Calculated properties

* orthorhombic strontium copper phosphide SrCu5P2 (space group Immm): r2SCAN elastic constant (C44) 22.7 GPa, elastic constant (C55) 56.7 GPa, elastic constant (C66) 56.1 GPa
* Gd3NbO7 (space group C2221): PBEsol elastic constant (C11) 168 GPa, elastic constant (C12) 79.3 GPa, elastic constant (C13) 102 GPa, elastic constant (C22) 270 GPa, elastic constant (C23) 113 GPa, elastic constant (C33) 291 GPa
* Zr2B (space group C2/m): r2SCAN elastic constant (C46) -6.1 GPa
* monoclinic C3H2AgN3O3 (space group P21/c): r2SCAN+rVV10 elastic constant (C11) 34.8 GPa, elastic constant (C12) 23.0 GPa, elastic constant (C13) 30.6 GPa, elastic constant (C22) 96.7 GPa, elastic constant (C23) 44.0 GPa, elastic constant (C33) 61.1 GPa